Simulation summary

K2BO3 (space group #194) by r2SCAN => valence-band separation Ev1 − Ev2 within the VBM spin channel 0.00 eV